{"compound": "AlB2(0001)/ScB2(10-11)", "method": "r2SCAN+rVV10", "work of separation W_sep [J/m²]": 3.27, "minimum distance across the interface d_min [Å]": 1.81, "work function difference (AlB2 minus ScB2) [eV]": 2.22}
{"compound": "two-layer NiC4N2H8O4", "method": "r2SCAN+rVV10", "ideal work of separation [J/m²]": 0.56, "shear stiffness Ks [GPa/nm]": 20.4, "interlayer gap measured between outermost atom centers [Å]": 1.238}
{"compound": "LiB3O5(100)/La2Hf2O7(110)", "method": "r2SCAN+rVV10", "work of separation W_sep [J/m²]": 0.88, "minimum distance across the interface d_min [Å]": 1.41, "interface dipole potential [eV]": 0.72}
{"compound": "I41/a CaMoO4(001) on R-3m Bi2Te3(0001)", "method": "r2SCAN+rVV10", "work of separation W_sep [J/m²]": 0.269, "minimum distance across the interface d_min [Å]": 3.15, "interface dipole potential [eV]": 0.272}